| crystal | symmetry | case | theory | defect formation energy at mid-gap [eV] |
|---|---|---|---|---|
| CoSbS3 | Pnma | Pr on Sb's site, in the growth that favours it most | r2SCAN with HSE06 band edges | 0.71 |
| AgCuGa2Te2Se2 | No. 5 | Mg at the Ga position (Mg_Ga), site 2b at 0 0.27 0.5, in the growth that favours it most | r2SCAN+rVV10 with HSE06 band edges | 0.41 |